Q: What does r2SCAN+rVV10 and r2SCAN give for CaLa2Se4 (I-42d)?
A: The strongest Raman line is 110 cm-1, the strongest Raman line percent of area is 35, the strongest Raman line efficiency is 820 ×10⁻⁹ per cm per sr, the total Raman efficiency is 2400 ×10⁻⁹ per cm per sr and the mean electronic permittivity is 7.65.

Q: What does DFT-r2SCAN give for Eu2AsCl (#166)?
A: The net moment is 3.50 μB/atom.

Q: What does r2SCAN with HSE06 band edges give for the V_Mg defect in ordered MgGe0.5Si0.5N2 (#31)?
A: The emission width at 300 K (electron capture at charge -1) is 0.53 eV.

Q: What does r2SCAN+rVV10 give for Cmcm Pd3Te2(010)/Pm-3n V3Ge(110)?
A: The work of separation is 3.84 J/m², the shortest distance across is 2.53 Å and the contact potential is 1.08 eV.